Simulation summary

monoclinic WO3 in P21/c, on the r2SCAN structure; HSE06 with spin-orbit coupling; calculated E_gap: 2.85 eV [measured: band gap 2.7 eV]
KCeCuTe4 in P4/nmm; r²SCAN+rVV10; slope of ln(magnetic moment) vs. ln(volume): 0.19; K: 33.4 GPa